Computed values

Crystal & Symmetry & Method & Result \\
\hline
Zr$_6$CoAu$_2$ & P-62m & r²SCAN & states at the Fermi level per eV per atom of its element (Zr 4d) 1.41; states at the Fermi level per eV per atom of its element (Co 3d) 0.75; states at the Fermi level per eV per atom of its element (Au 5d) 0.18 \\
Ag$_5$SbS$_6$ & C2/m & r²SCAN & states at the Fermi level per eV per atom of its element (Ag 4d) 0.27; states at the Fermi level per eV per atom of its element (Sb 5s) 0.070; states at the Fermi level per eV per atom of its element (Sb 5p) 0.045; states at the Fermi level per eV per atom of its element (S 3p) 0.59 \\
Cu6InO8 & Fm-3m & r²SCAN & states at the Fermi level per eV per atom of its element (Cu 3d) 0.16; states at the Fermi level per eV per atom of its element (In 5s) 0.00; states at the Fermi level per eV per atom of its element (In 5p) 0.014; states at the Fermi level per eV per atom of its element (O 2p) 0.14 \\
V$_8$Cr$_2$Mn & C2/m & r²SCAN & states at the Fermi level per eV per atom of its element (V 3d) 0.80; states at the Fermi level per eV per atom of its element (Cr 3d) 0.62; states at the Fermi level per eV per atom of its element (Mn 3d) 0.46 \\